Simulation summary

[PET-OMat-S (machine-learned potential)] Al5Rh4Ti (P4/mmm, tetragonal): unit-cell volume = 141.1 Å³, number of atoms in the cell = 10
[PBE+D3(BJ)] TiReS2Se2 (R3m): unit-cell volume (hexagonal axes, Z = 3) = 334.5 Å³
[PW91] ordered Ba0.5Ca0.5TiO3 (P4/mmm, tetragonal): unit-cell volume (10 atoms) = 123.7 Å³
[r²SCAN+D3(BJ)] BiC2O3 (C2/m, monoclinic): unit-cell volume = 329.9 Å³, number of atoms in the cell = 24, volume per atom = 13.74 Å³
[PBE+D3(BJ)] defect chalcopyrite zinc gallium sulfide: unit-cell volume (Z = 2) = 286.8 Å³, volume per atom = 20.49 Å³
[r²SCAN+U] Ba3Bi2MnO9 (P-3m1): unit-cell volume = 222.8 Å³, number of atoms in the cell = 15
[MACE-MPA-0 (machine-learned potential)] ZnYGaSn (Pmmm): unit-cell volume = 84.91 Å³, number of formula units Z = 1
[PBEsol] AsHf2Te2 (R-3m, rhombohedral): unit-cell volume (hexagonal axes) = 372.3 Å³, number of atoms in the cell = 15
[r2SCAN] CaCuLa2 (P4mm, tetragonal): unit-cell volume (4 atoms) = 122.5 Å³
[r²SCAN+D3] BrCuN (P-3m1, trigonal): unit-cell volume (6 atoms) = 127.7 Å³
[SevenNet-l3i5 (machine-learned potential)] Au4Nb5V3 (P1, triclinic) (remark: doubtful: it relaxed to a cell whose proportions differ from the given one's by over 8%): unit-cell volume = 204.2 Å³, number of formula units Z = 1, volume per atom = 17.02 Å³
[PBEsol] GaInN2 (P3m1, trigonal): unit-cell volume = 53.59 Å³, number of formula units Z = 1
[LDA] BeHgS2Se2Zn2 (P2, monoclinic): unit-cell volume (8 atoms) = 161.4 Å³
[SevenNet-0 (machine-learned potential)] TeMoO6 (P4/mmm): unit-cell volume = 112.6 Å³, number of atoms in the cell = 8
[WC] Ag2BaGe6Sr (Amm2, orthorhombic): unit-cell volume = 440.3 Å³, number of formula units Z = 2
[r2SCAN] Al2CS (P-4m2, tetragonal): unit-cell volume (4 atoms) = 60.82 Å³, volume per atom = 15.21 Å³
[PBEsol] Cs2Sn2O5 (C2/m): unit-cell volume = 356.6 Å³, number of formula units Z = 2
[PBE] MnNO2Sr (P4/mmm, tetragonal): unit-cell volume = 57.53 Å³, number of atoms in the cell = 5, volume per atom = 11.51 Å³
[EAM (force field)] Co2Cu4Ni5 (Cm, monoclinic): unit-cell volume = 247.5 Å³, number of atoms in the cell = 22, volume per atom = 11.25 Å³
[r2SCAN] infinite-layer FeO2Sr: unit-cell volume (Z = 1) = 54.88 Å³
[r2SCAN] CuHfRbSe3 (Cmcm, orthorhombic): unit-cell volume = 605.8 Å³, number of formula units Z = 4
[r²SCAN+rVV10] Fe3GeW2 (P63/mmc, hexagonal): unit-cell volume (12 atoms) = 155.2 Å³
[r2SCAN] CeGdSb2 (R-3m, rhombohedral): unit-cell volume (hexagonal axes) = 388.6 Å³, number of formula units Z = 3
[r²SCAN+rVV10] ThUSb2As2 (I4mm): unit-cell volume (12 atoms) = 308.3 Å³
[PBEsol] iridium: unit-cell volume = 56.19 Å³, number of atoms in the cell = 4
[PBE] KO6Sc2Ta (P4mm, tetragonal): unit-cell volume = 131.7 Å³, number of formula units Z = 1
[PBEsol] LaY3Ge2Mo2O16 (C2): unit-cell volume = 581.2 Å³, number of atoms in the cell = 48
[PBEsol+D3(BJ)] 2H-silver aluminium oxide: unit-cell volume = 85.77 Å³, number of atoms in the cell = 8
[EAM (force field)] Co3Pd5 (P4/mmm, tetragonal): unit-cell volume = 108.5 Å³, number of formula units Z = 1, volume per atom = 13.57 Å³
[r²SCAN+rVV10] Zn2I3Br (Pmm2): unit-cell volume = 202.6 Å³, number of formula units Z = 1, volume per atom = 33.76 Å³
[r²SCAN+rVV10] AuBaIrNi (R3m, rhombohedral): unit-cell volume (hexagonal axes, Z = 3) = 271.5 Å³, volume per atom = 22.62 Å³
[r²SCAN+rVV10] Ge2PdPtSe2 (P21, monoclinic): unit-cell volume (12 atoms) = 221.0 Å³